rVV10 run on VSe2 in Cmcm, No. 63 (remark: another spin order may be lower) finished: magnetic moment per formula unit = 0.94 μB
DFT-r2SCAN run on Ca4MgAl2Si3O14 in P1, No. 1 finished: magnetic moment per formula unit = 0.00 μB
DFT (LDA) run on Cu2FeSiSe4 in Fmm2, No. 42 finished: magnetic moment per formula unit = 0.00 μB
DFT-r2SCAN run on CeMn2B6 in Immm, No. 71 finished: magnetic moment per formula unit = 0.00 μB
DFT-r2SCAN run on K5CuSb2 in R-3m, No. 166 finished: magnetic moment per formula unit = 0.00 μB
r2SCAN+D4 run on Hg2TaOF5 in P-1, No. 2 finished: magnetic moment per formula unit = 0.00 μB
DFT-r2SCAN run on Zr12Au4C9Sb6 in P-31m finished: magnetic moment per formula unit = 0.00 μB
HSE03 run on MnCo2Fe9 in P4/mmm, No. 123 (remark: doubtful: the cell isn't fully relaxed; another spin order may be lower) finished: magnetic moment per formula unit = 34.70 μB
DFT-r2SCAN run on SrMg5Si2 in Immm finished: magnetic moment per formula unit = 0.00 μB
r2SCAN+rVV10 run on CdCl2 in I-42d, No. 122 finished: magnetic moment per formula unit = 0.00 μB
DFT-PBE run on La4Co12Ge in Im-3m, No. 229 (remark: another spin order may be lower) finished: magnetic moment per formula unit = 12.27 μB
PBE+U run on GeVFeO4 in P212121 finished: magnetic moment per formula unit = 0.00 μB
DFT-r2SCAN run on Heusler ScCu2Al finished: magnetic moment per formula unit = 0.00 μB
r2SCAN-L run on V2Mn3Al in P4/mmm, No. 123 (remark: doubtful) finished: magnetic moment per formula unit = 3.42 μB
DFT-r2SCAN run on FeScAlVN4 in R3m, No. 160 (remark: the magnetic order is undecided) finished: magnetic moment per formula unit = 0.00 μB
optB86b-vdW run on RhO(OH) in R3m, No. 160 finished: magnetic moment per formula unit = 0.00 μB
rMS-RPBEl run on NdCo2B2 in I4/mmm (remark: other calculations of this phase find no net moment) finished: magnetic moment per formula unit = 3.18 μB
DFT-r2SCAN run on NiCu2Be2 in P4/mmm (remark: the magnetic order is undecided) finished: magnetic moment per formula unit = 0.00 μB
r2SCAN+rVV10 run on MgICl in P-3m1 finished: magnetic moment per formula unit = 0.00 μB
DFT-r2SCAN run on MnNb3N3 in Pm-3m, No. 221 finished: magnetic moment per formula unit = 4.07 μB
r2SCAN+rVV10 run on NaOH·2H2O in Cm finished: magnetic moment per formula unit = 0.00 μB
DFT-PBEsol run on Zn2VO4 in Fd-3m (remark: another spin order may be lower) finished: magnetic moment per formula unit = 1.00 μB
DFT (LDA) run on MnRh4CuGa2 in P4/mmm (remark: other calculations of this phase find no net moment) finished: magnetic moment per formula unit = 3.61 μB
rev-vdW-DF2 run on TiCu2Al2 in I4/mmm, No. 139 (remark: another spin order may be lower) finished: magnetic moment per formula unit = 0.78 μB
r2SCAN+rVV10 run on TmAgTe2 in I4_1/amd, No. 141 (remark: 4f moments left out) finished: magnetic moment per formula unit = 0.00 μB
DFT-r2SCAN run on Fe4Ir2GaSn in P-4m2, No. 115 (remark: another spin order may be lower) finished: magnetic moment per formula unit = 11.54 μB
r2SCAN+rVV10 run on spinel Lu2CdSe4 finished: magnetic moment per formula unit = 0.00 μB
r2SCAN+rVV10 run on K2La5In2Te6 in P-3m1, No. 164 finished: magnetic moment per formula unit = 0.00 μB
DFT-PBEsol run on LaMn2Ga2 in I4/mmm, No. 139 (remark: not the ground state) finished: magnetic moment per formula unit = 4.82 μB
DFT-r2SCAN run on MnNiGa in I4mm finished: magnetic moment per formula unit = 4.21 μB
RPBE run on Fe4O5 in Cmcm (remark: in its own antiferromagnetic order) finished: magnetic moment per formula unit = 0.00 μB
DFT-r2SCAN run on WCrTe4 in P-6m2 (remark: other calculations of this phase find no net moment) finished: magnetic moment per formula unit = 2.14 μB